First-principles data

Formula  Space group  Case  Method  Remark  Electron effective mass m* [m_e]
ZnHgS2  Pmn2_1  -  r²SCAN+D3(BJ)-ATM  -  0.15
LuBiC3N6  R3  +2% biaxial strain parallel to (0001), zero out-of-plane strain  PBEsol  -  1.12
Bi2MnSe4  C2/m  -  HSE06  -  0.29
LaBrI2  P21/m  -  SOGGA  -  2.24
Na5FeO4  Pbca  -  r²SCAN+U  -  0.50
C12H9MnO3S  P2_1/m  -  r²SCAN+rVV10  -  2.70
Cs2SrEuSb2  P-4m2  -  r²SCAN+rVV10  -  0.44
Al3PAs2  C2  -  PBEsol  -  0.30
ZrGeSe3S  Cmc2_1  -  r²SCAN+rVV10  -  0.64
C17H21NO  P-1  -  r²SCAN+rVV10  -  2.80
C13H18N2O  P2_1  -  r²SCAN+rVV10  -  3.70
Na2PH  Cmcm  -  r²SCAN  -  0.34
Ba2HfZrF12  C222  +1% biaxial strain in the (100) plane  r²SCAN  doubtful  8.37
Zn2Sn2Se3Te  Cm  -  HSE06  doubtful: it relaxed to a cell whose proportions differ from the given one's by over 8%  0.35
C6H9N5Pd  P-1  -  rVV10  doubtful  6.32
LaTaRh2Sb2  Pmn21  -  r²SCAN  -  0.52
MgCd4Te5  I-4m2  -  PBEsol  -  0.08
CaPdO3  C2/m  -  r²SCAN+D3(BJ)-ATM  -  2.14
Rb2AuI5  I4mm  -  r²SCAN+rVV10  -  0.26
Sr4HgSn2  R-3m  -  r²SCAN  -  0.49
Ba2YBiO2Te3  Cm  in the unit cell of Ba2ScBiO2Te3  PBEsol  -  0.57
LiTaSe3  C2  -  r²SCAN  -  0.77
Cs2GdScS4  P-3m1  -  r²SCAN+rVV10  -  0.67
Al2S2BrCl  Cm  -  r²SCAN+rVV10  -  0.54